r²SCAN gives monoclinic BaSi$_{7}$N$_{10}$ (Pc, no. 7) (at 600 K) a lattice contribution to the thermal conductivity of 4.1 W m⁻¹ K⁻¹, an isotopically pure κ$_{ph}$ of 4.1 W m⁻¹ K⁻¹, a lattice thermal conductivity including grain-boundary scattering (100 nm grains) of 3.6 W m⁻¹ K⁻¹, a phonon thermal diffusivity of 1.4 mm²/s, a C$_{V}$ of 2.90 MJ/(m³ K) and a heat-capacity-weighted anharmonic phonon linewidth as a percentage of frequency of 1.3.
r2SCAN+rVV10 predicts that monoclinic germanium monoarsenide (C2/m, no. 12) (at 600 K) has a lattice thermal conductivity along the a axis of 2.4 W m⁻¹ K⁻¹, a lattice thermal conductivity κ$_{l}$ in the b direction of 14 W m⁻¹ K⁻¹ and a LTC along the c-axis of 3.2 W m⁻¹ K⁻¹.
r2SCAN+rVV10 predicts that tetragonal Al$_{2}$SbTe$_{4}$ (P4/nnc, no. 126) (at 300 K) has a lattice contribution to the thermal conductivity of 1.8 W m⁻¹ K⁻¹, an isotopically pure κ$_{ph}$ of 1.8 W m⁻¹ K⁻¹, a lattice thermal conductivity including grain-boundary scattering (100 nm grains) of 1.1 W m⁻¹ K⁻¹, a phonon thermal diffusivity of 1.5 mm²/s, a C$_{V}$ of 1.19 MJ/(m³ K) and a heat-capacity-weighted anharmonic phonon linewidth as a percentage of frequency of 1.2.
r²SCAN gives Ti3O3N2 (Cmcm) (at 300 K) a lattice contribution to the thermal conductivity of 10 W m⁻¹ K⁻¹, an isotopically pure κ$_{ph}$ of 10 W m⁻¹ K⁻¹, a lattice thermal conductivity including grain-boundary scattering (100 nm grains) of 6.0 W m⁻¹ K⁻¹, a phonon thermal diffusivity of 3.8 mm²/s, a C$_{V}$ of 2.61 MJ/(m³ K) and a heat-capacity-weighted anharmonic phonon linewidth as a percentage of frequency of 2.8.
r2SCAN+rVV10 predicts that trigonal ordered MgTe$_{0.5}$Se$_{0.5}$ (P3m1, no. 156) (at 300 K) has a lattice contribution to the thermal conductivity of 12 W m⁻¹ K⁻¹, an isotopically pure κ$_{ph}$ of 12 W m⁻¹ K⁻¹, a lattice thermal conductivity including grain-boundary scattering (100 nm grains) of 6.0 W m⁻¹ K⁻¹, a phonon thermal diffusivity of 8.9 mm²/s, a C$_{V}$ of 1.30 MJ/(m³ K) and a heat-capacity-weighted anharmonic phonon linewidth as a percentage of frequency of 0.90.
As measured, GaN (wurtzite, P63mc) has a thermal conductivity of 2.3 W/(cm K). r²SCAN predicts that tetragonal gallium mononitride (GaN) (P4$_{2}$/mnm, no. 136) (at 300 K) has a lattice contribution to the thermal conductivity of 150 W m⁻¹ K⁻¹, an isotopically pure κ$_{ph}$ of 160 W m⁻¹ K⁻¹, a lattice thermal conductivity including grain-boundary scattering (100 nm grains) of 36 W m⁻¹ K⁻¹, a phonon thermal diffusivity of 62 mm²/s, a C$_{V}$ of 2.47 MJ/(m³ K) and a heat-capacity-weighted anharmonic phonon linewidth as a percentage of frequency of 0.55.
r2SCAN+rVV10 predicts that CsBeCrSe3 (Cmcm) (at 600 K) has a lattice thermal conductivity along the a axis of 2.8 W m⁻¹ K⁻¹, a lattice thermal conductivity κ$_{l}$ in the b direction of 0.55 W m⁻¹ K⁻¹ and a LTC along the c-axis of 1.4 W m⁻¹ K⁻¹.
r²SCAN gives triclinic SrGa$_{2}$P$_{4}$O$_{14}$ (P$\bar{1}$, no. 2) (at 300 K) a lattice thermal conductivity along the a axis of 3.3 W m⁻¹ K⁻¹, a lattice thermal conductivity κ$_{l}$ in the b direction of 3.7 W m⁻¹ K⁻¹ and a LTC along the c-axis of 2.5 W m⁻¹ K⁻¹.
r2SCAN+U gives monoclinic Co$_{2}$SiP$_{4}$O$_{14}$ (C2/c, no. 15) (at 600 K) a lattice contribution to the thermal conductivity of 1.8 W m⁻¹ K⁻¹, an isotopically pure κ$_{ph}$ of 1.8 W m⁻¹ K⁻¹, a lattice thermal conductivity including grain-boundary scattering (100 nm grains) of 1.7 W m⁻¹ K⁻¹, a phonon thermal diffusivity of 0.62 mm²/s, a C$_{V}$ of 2.93 MJ/(m³ K) and a heat-capacity-weighted anharmonic phonon linewidth as a percentage of frequency of 4.9.
r2SCAN+U gives tetragonal VMnMg$_{6}$O$_{8}$ (P4/mmm, no. 123) (at 600 K) a lattice thermal conductivity along the a axis of 13 W m⁻¹ K⁻¹, a lattice thermal conductivity κ$_{l}$ in the b direction of 13 W m⁻¹ K⁻¹ and a LTC along the c-axis of 11 W m⁻¹ K⁻¹.
r²SCAN gives monoclinic iridium diphosphide (IrP$_{2}$) (P2$_{1}$/c, no. 14) (at 300 K) a lattice contribution to the thermal conductivity of 54 W m⁻¹ K⁻¹, an isotopically pure κ$_{ph}$ of 54 W m⁻¹ K⁻¹, a lattice thermal conductivity including grain-boundary scattering (100 nm grains) of 17 W m⁻¹ K⁻¹, a phonon thermal diffusivity of 24 mm²/s, a C$_{V}$ of 2.23 MJ/(m³ K) and a heat-capacity-weighted anharmonic phonon linewidth as a percentage of frequency of 0.32.
r²SCAN predicts that monoclinic Sn$_{3}$Ba$_{2}$O$_{8}$ (C2/m, no. 12) (at 300 K) has a lattice contribution to the thermal conductivity of 6.6 W m⁻¹ K⁻¹, an isotopically pure κ$_{ph}$ of 6.6 W m⁻¹ K⁻¹, a lattice thermal conductivity including grain-boundary scattering (100 nm grains) of 3.9 W m⁻¹ K⁻¹, a phonon thermal diffusivity of 3.2 mm²/s, a C$_{V}$ of 2.04 MJ/(m³ K) and a heat-capacity-weighted anharmonic phonon linewidth as a percentage of frequency of 1.7.
r2SCAN+U predicts that monoclinic strontium iron niobate (Sr$_{2}$FeNbO$_{6}$) (P2$_{1}$/c, no. 14) (at 300 K) has a lattice contribution to the thermal conductivity of 3.1 W m⁻¹ K⁻¹, an isotopically pure κ$_{ph}$ of 3.1 W m⁻¹ K⁻¹, a lattice thermal conductivity including grain-boundary scattering (100 nm grains) of 2.8 W m⁻¹ K⁻¹, a phonon thermal diffusivity of 1.2 mm²/s, a C$_{V}$ of 2.68 MJ/(m³ K) and a heat-capacity-weighted anharmonic phonon linewidth as a percentage of frequency of 3.6.
r2SCAN+U predicts that MgCo2SbO6 (R3) (at 600 K) has a lattice contribution to the thermal conductivity of 6.3 W m⁻¹ K⁻¹, an isotopically pure κ$_{ph}$ of 6.3 W m⁻¹ K⁻¹, a lattice thermal conductivity including grain-boundary scattering (100 nm grains) of 4.3 W m⁻¹ K⁻¹, a phonon thermal diffusivity of 1.7 mm²/s, a C$_{V}$ of 3.68 MJ/(m³ K) and a heat-capacity-weighted anharmonic phonon linewidth as a percentage of frequency of 2.5.
r²SCAN gives monoclinic MgNa$_{2}$GeO$_{4}$ (Pc, no. 7) (at 600 K) a lattice contribution to the thermal conductivity of 3.8 W m⁻¹ K⁻¹, an isotopically pure κ$_{ph}$ of 3.8 W m⁻¹ K⁻¹, a lattice thermal conductivity including grain-boundary scattering (100 nm grains) of 3.0 W m⁻¹ K⁻¹, a phonon thermal diffusivity of 1.3 mm²/s, a C$_{V}$ of 2.87 MJ/(m³ K) and a heat-capacity-weighted anharmonic phonon linewidth as a percentage of frequency of 4.3.
r2SCAN+rVV10 gives tetragonal TiBa$_{3}$S$_{5}$ (I4/mcm, no. 140) (at 300 K) a lattice thermal conductivity along the a axis of 0.87 W m⁻¹ K⁻¹, a lattice thermal conductivity κ$_{l}$ in the b direction of 0.87 W m⁻¹ K⁻¹ and a LTC along the c-axis of 0.85 W m⁻¹ K⁻¹.
r²SCAN gives Li4TaN3 (Ibca) (at 300 K) a lattice contribution to the thermal conductivity of 6.5 W m⁻¹ K⁻¹, an isotopically pure κ$_{ph}$ of 6.6 W m⁻¹ K⁻¹, a lattice thermal conductivity including grain-boundary scattering (100 nm grains) of 4.2 W m⁻¹ K⁻¹, a phonon thermal diffusivity of 2.3 mm²/s, a C$_{V}$ of 2.81 MJ/(m³ K) and a heat-capacity-weighted anharmonic phonon linewidth as a percentage of frequency of 1.8.
r²SCAN gives monoclinic ZrK$_{2}$Ge$_{2}$O$_{7}$ (C2/c, no. 15) (at 600 K) a lattice thermal conductivity along the a axis of 1.5 W m⁻¹ K⁻¹, a lattice thermal conductivity κ$_{l}$ in the b direction of 1.5 W m⁻¹ K⁻¹ and a LTC along the c-axis of 1.4 W m⁻¹ K⁻¹.
r²SCAN predicts that rhombohedral NbScMg$_{2}$O$_{6}$ (R3, no. 146) (at 300 K) has a lattice contribution to the thermal conductivity of 8.8 W m⁻¹ K⁻¹, an isotopically pure κ$_{ph}$ of 8.8 W m⁻¹ K⁻¹, a lattice thermal conductivity including grain-boundary scattering (100 nm grains) of 5.5 W m⁻¹ K⁻¹, a phonon thermal diffusivity of 3.1 mm²/s, a C$_{V}$ of 2.83 MJ/(m³ K) and a heat-capacity-weighted anharmonic phonon linewidth as a percentage of frequency of 1.6.
r²SCAN gives La3SbO7 (Cmcm) (at 300 K) a lattice contribution to the thermal conductivity of 2.9 W m⁻¹ K⁻¹, an isotopically pure κ$_{ph}$ of 2.9 W m⁻¹ K⁻¹, a lattice thermal conductivity including grain-boundary scattering (100 nm grains) of 2.2 W m⁻¹ K⁻¹, a phonon thermal diffusivity of 1.3 mm²/s, a C$_{V}$ of 2.21 MJ/(m³ K) and a heat-capacity-weighted anharmonic phonon linewidth as a percentage of frequency of 4.7.
r²SCAN predicts that trigonal ZnCuLaP$_{2}$ (P3m1, no. 156) (at 300 K) has a lattice thermal conductivity along the a axis of 6.9 W m⁻¹ K⁻¹, a lattice thermal conductivity κ$_{l}$ in the b direction of 6.9 W m⁻¹ K⁻¹ and a LTC along the c-axis of 3.0 W m⁻¹ K⁻¹.
r²SCAN predicts that rhombohedral RhY$_{3}$O$_{6}$ (R$\bar{3}$, no. 148) (at 300 K) has a lattice contribution to the thermal conductivity of 12 W m⁻¹ K⁻¹, an isotopically pure κ$_{ph}$ of 12 W m⁻¹ K⁻¹, a lattice thermal conductivity including grain-boundary scattering (100 nm grains) of 6.4 W m⁻¹ K⁻¹, a phonon thermal diffusivity of 5.1 mm²/s, a C$_{V}$ of 2.40 MJ/(m³ K) and a heat-capacity-weighted anharmonic phonon linewidth as a percentage of frequency of 1.1.
r²SCAN predicts that tetragonal Hf$_{2}$La$_{2}$O$_{5}$S$_{2}$ (I4/mmm, no. 139) (at 300 K) has a lattice thermal conductivity along the a axis of 12 W m⁻¹ K⁻¹, a lattice thermal conductivity κ$_{l}$ in the b direction of 12 W m⁻¹ K⁻¹ and a LTC along the c-axis of 4.9 W m⁻¹ K⁻¹.
r2SCAN+rVV10 predicts that monoclinic AlSr$_{2}$GeP (P2$_{1}$/m, no. 11) (at 300 K) has a lattice thermal conductivity along the a axis of 1.8 W m⁻¹ K⁻¹, a lattice thermal conductivity κ$_{l}$ in the b direction of 4.4 W m⁻¹ K⁻¹ and a LTC along the c-axis of 1.6 W m⁻¹ K⁻¹.
r²SCAN gives LuNbO4 (P2/c) (at 300 K) a lattice contribution to the thermal conductivity of 5.7 W m⁻¹ K⁻¹, an isotopically pure κ$_{ph}$ of 5.7 W m⁻¹ K⁻¹, a lattice thermal conductivity including grain-boundary scattering (100 nm grains) of 4.2 W m⁻¹ K⁻¹, a phonon thermal diffusivity of 2.1 mm²/s, a C$_{V}$ of 2.67 MJ/(m³ K) and a heat-capacity-weighted anharmonic phonon linewidth as a percentage of frequency of 2.3.
r²SCAN predicts that orthorhombic BaB$_{5}$O$_{7}$F$_{3}$ (Cmc2$_{1}$, no. 36) (at 300 K) has a lattice contribution to the thermal conductivity of 1.1 W m⁻¹ K⁻¹, an isotopically pure κ$_{ph}$ of 1.2 W m⁻¹ K⁻¹, a lattice thermal conductivity including grain-boundary scattering (100 nm grains) of 1.1 W m⁻¹ K⁻¹, a phonon thermal diffusivity of 0.58 mm²/s, a C$_{V}$ of 1.95 MJ/(m³ K) and a heat-capacity-weighted anharmonic phonon linewidth as a percentage of frequency of 5.5.
r2SCAN+U predicts that monoclinic Mn$_{2}$SO$_{6}$H$_{2}$ (C2/c, no. 15) (at 300 K) has a lattice thermal conductivity along the a axis of 2.0 W m⁻¹ K⁻¹, a lattice thermal conductivity κ$_{l}$ in the b direction of 2.3 W m⁻¹ K⁻¹ and a LTC along the c-axis of 2.1 W m⁻¹ K⁻¹.
r2SCAN+rVV10 gives rhombohedral Mg$_{2}$P$_{2}$Se$_{6}$ (R$\bar{3}$, no. 148) (at 600 K) a lattice thermal conductivity along the a axis of 3.1 W m⁻¹ K⁻¹, a lattice thermal conductivity κ$_{l}$ in the b direction of 3.1 W m⁻¹ K⁻¹ and a LTC along the c-axis of 0.62 W m⁻¹ K⁻¹.
r²SCAN predicts that tetragonal trinickel phosphide (at 300 K) (remark: metallic, and in good metals electrons carry most of the heat; the lattice part leaves out scattering by electrons, so may be too high) has a lattice thermal conductivity along the a axis of 2.9 W m⁻¹ K⁻¹, a lattice thermal conductivity κ$_{l}$ in the b direction of 2.9 W m⁻¹ K⁻¹ and a LTC along the c-axis of 2.9 W m⁻¹ K⁻¹.
r²SCAN gives Ba2AlTaO6 (R-3m) (at 300 K) a lattice thermal conductivity along the a axis of 4.7 W m⁻¹ K⁻¹, a lattice thermal conductivity κ$_{l}$ in the b direction of 4.7 W m⁻¹ K⁻¹ and a LTC along the c-axis of 5.7 W m⁻¹ K⁻¹.
r²SCAN predicts that tetragonal In$_{2}$CuAsS$_{2}$ (I$\bar{4}$m2, no. 119) (at 300 K) has a lattice thermal conductivity along the a axis of 6.8 W m⁻¹ K⁻¹, a lattice thermal conductivity κ$_{l}$ in the b direction of 6.8 W m⁻¹ K⁻¹ and a LTC along the c-axis of 5.0 W m⁻¹ K⁻¹.
r²SCAN gives SrGe3S4 (Pm) (at 300 K) a lattice thermal conductivity along the a axis of 1.3 W m⁻¹ K⁻¹, a lattice thermal conductivity κ$_{l}$ in the b direction of 3.1 W m⁻¹ K⁻¹ and a LTC along the c-axis of 1.2 W m⁻¹ K⁻¹.